Calculated properties

Cr2VI6 [C2/m] | HSE06 hybrid DFT | magnitude of the largest Cr magnetic moment within atomic spheres 3.73 μ_B | magnitude of the largest V magnetic moment within atomic spheres 2.69 μ_B
Cr2TcAsO6 [P1] | HSE06 hybrid DFT | magnitude of the largest Cr magnetic moment within atomic spheres 3.02 μ_B | magnitude of the largest Tc magnetic moment within atomic spheres 1.49 μ_B | magnitude of the largest O magnetic moment within atomic spheres 0.11 μ_B